ZrTaCu2Ge4 (P4mm) by r2SCAN meta-GGA => Drude plasma energy ħΩ_p 3.37 eV, rms electron group velocity at EF 6.32 ×10⁵ m/s, ρλ 28.4 ×10⁻¹⁶ Ω m², ħω_p,min 1.76 eV, largest intraband plasma frequency 3.93 eV, ρλ along the most favorable axis 21.3 ×10⁻¹⁶ Ω m²
La5Sc2Mg (I4mm) by r2SCAN meta-GGA => Drude plasma energy ħΩ_p 2.50 eV, rms electron group velocity at EF 2.85 ×10⁵ m/s, ρλ 24.3 ×10⁻¹⁶ Ω m², ħω_p,min 2.46 eV, largest intraband plasma frequency 2.51 eV, ρλ along the most favorable axis 23.9 ×10⁻¹⁶ Ω m²
MgCuAu4Al2 (R-3m) by r2SCAN meta-GGA => Drude plasma energy ħΩ_p 8.23 eV, rms electron group velocity at EF 13.0 ×10⁵ m/s, ρλ 9.67 ×10⁻¹⁶ Ω m², ħω_p,min 8.02 eV, largest intraband plasma frequency 8.33 eV, ρλ along the most favorable axis 9.40 ×10⁻¹⁶ Ω m²
LiFe6Ge5 (R-3m) by r2SCAN meta-GGA => Drude plasma energy ħΩ_p 2.19 eV, rms electron group velocity at EF 2.41 ×10⁵ m/s, ρλ 27.5 ×10⁻¹⁶ Ω m², ħω_p,min 1.75 eV, largest intraband plasma frequency 2.38 eV, ρλ along the most favorable axis 23.5 ×10⁻¹⁶ Ω m²
FeNi2RhN (P4/mmm) by r2SCAN meta-GGA => Drude plasma energy ħΩ_p 4.38 eV, rms electron group velocity at EF 3.16 ×10⁵ m/s, ρλ 9.54 ×10⁻¹⁶ Ω m², ħω_p,min 4.28 eV, largest intraband plasma frequency 4.43 eV, ρλ along the most favorable axis 9.49 ×10⁻¹⁶ Ω m²
Ti3InC2 (P63/mmc) by r2SCAN meta-GGA => Drude plasma energy ħΩ_p 3.47 eV, rms electron group velocity at EF 4.69 ×10⁵ m/s, ρλ 19.8 ×10⁻¹⁶ Ω m², ħω_p,min 2.03 eV, largest intraband plasma frequency 4.00 eV, ρλ along the most favorable axis 15.1 ×10⁻¹⁶ Ω m²
Ta2PdPt (Cmmm) by r2SCAN meta-GGA => Drude plasma energy ħΩ_p 6.19 eV, rms electron group velocity at EF 6.14 ×10⁵ m/s, ρλ 8.31 ×10⁻¹⁶ Ω m², ħω_p,min 6.14 eV, largest intraband plasma frequency 6.29 eV, ρλ along the most favorable axis 8.06 ×10⁻¹⁶ Ω m²
La3Cu4Ga2 (C2/m) by r2SCAN meta-GGA => Drude plasma energy ħΩ_p 3.26 eV, rms electron group velocity at EF 3.34 ×10⁵ m/s, ρλ 16.8 ×10⁻¹⁶ Ω m², ħω_p,min 2.84 eV, largest intraband plasma frequency 3.59 eV, ρλ along the most favorable axis 15.1 ×10⁻¹⁶ Ω m²
YMgGa (P63/mmc) by r2SCAN meta-GGA => Drude plasma energy ħΩ_p 3.17 eV, rms electron group velocity at EF 7.17 ×10⁵ m/s, ρλ 37.0 ×10⁻¹⁶ Ω m², ħω_p,min 2.81 eV, largest intraband plasma frequency 3.80 eV, ρλ along the most favorable axis 27.2 ×10⁻¹⁶ Ω m²
Sc6SiBi2 (P-62m) by r2SCAN meta-GGA => Drude plasma energy ħΩ_p 1.55 eV, rms electron group velocity at EF 1.69 ×10⁵ m/s, ρλ 41.0 ×10⁻¹⁶ Ω m², ħω_p,min 1.54 eV, largest intraband plasma frequency 1.57 eV, ρλ along the most favorable axis 37.2 ×10⁻¹⁶ Ω m²
NbV (Pm-3m) by r2SCAN meta-GGA => Drude plasma energy ħΩ_p 6.57 eV, rms electron group velocity at EF 4.00 ×10⁵ m/s, ρλ 5.06 ×10⁻¹⁶ Ω m²
Ni3(O2)4 (R-3) by r²SCAN+U => Drude plasma energy ħΩ_p 2.53 eV, rms electron group velocity at EF 2.64 ×10⁵ m/s, ρλ 21.2 ×10⁻¹⁶ Ω m², ħω_p,min 2.53 eV, largest intraband plasma frequency 2.53 eV, ρλ along the most favorable axis 21.1 ×10⁻¹⁶ Ω m²
La3Si5 (Cmcm) by r2SCAN meta-GGA => Drude plasma energy ħΩ_p 2.86 eV, rms electron group velocity at EF 3.66 ×10⁵ m/s, ρλ 23.7 ×10⁻¹⁶ Ω m², ħω_p,min 2.45 eV, largest intraband plasma frequency 3.28 eV, ρλ along the most favorable axis 18.1 ×10⁻¹⁶ Ω m²
BiScTaO6 (P4_2nm) by r2SCAN meta-GGA => Drude plasma energy ħΩ_p 2.04 eV, rms electron group velocity at EF 3.30 ×10⁵ m/s, ρλ 39.2 ×10⁻¹⁶ Ω m², ħω_p,min 1.11 eV, largest intraband plasma frequency 2.37 eV, ρλ along the most favorable axis 28.9 ×10⁻¹⁶ Ω m²
Ni9Ge2Si (P4/mmm) by r2SCAN meta-GGA => Drude plasma energy ħΩ_p 1.88 eV, rms electron group velocity at EF 1.73 ×10⁵ m/s, ρλ 27.9 ×10⁻¹⁶ Ω m², ħω_p,min 1.70 eV, largest intraband plasma frequency 1.96 eV, ρλ along the most favorable axis 26.1 ×10⁻¹⁶ Ω m²
La6SnAs2Se3 (C2/m) by r²SCAN+rVV10 => Drude plasma energy ħΩ_p 3.25 eV, rms electron group velocity at EF 5.98 ×10⁵ m/s, ρλ 29.2 ×10⁻¹⁶ Ω m², ħω_p,min 3.13 eV, largest intraband plasma frequency 3.42 eV, ρλ along the most favorable axis 27.9 ×10⁻¹⁶ Ω m²